Simulation summary

FeBi2 (I4/mcm) | r2SCAN | cell volume V (Z = 4) 286.7 Å³
Ba2SeS (R-3m) | PBE | unit cell volume (hexagonal axes) 420.0 Å³ | number of formula units Z 3
AuAlSSe (Pm) | HSE06+D3(BJ) | cell volume V (8 atoms) 177.0 Å³
Ge₃AsTe₆ (P2₁/m) | r²SCAN+D4 | unit cell volume (Z = 2) 584.2 Å³ | volume per atom 29.21 Å³